When NaMgAsO4 (I-4) is calculated with r2SCAN-L, the unit cell volume (14 atoms) is 210.7 Å³. When ZnGa4Al (C2/c) is calculated with r2SCAN, the unit cell volume (24 atoms) is 420.0 Å³. When NiP (Cmcm) is calculated with r2SCAN, the unit cell volume (Z = 4) is 101.9 Å³ and the volume per atom is 12.74 Å³. When Pt2SSe3 (C2/m) is calculated with optB88-vdW (remark: doubtful: it relaxed to a cell whose proportions differ from the given one's by over 8%), the unit cell volume is 519.2 Å³ and the number of atoms in the cell is 24.